- NiSb2O6 (P42/mnm), start: HSE06: spin-polarised G0W0 from HSE06 (with r2SCAN+U's spin-orbit coupling added) band gap by G0W0 from HSE06 with spin-orbit coupling 3.53 eV, splitting of the conduction edge between the spins by G0W0 from HSE06 with spin-orbit coupling 0.00 eV, margin from the conduction edge up to the lowest empty d level by G0W0 from HSE06 with spin-orbit coupling 3.26 eV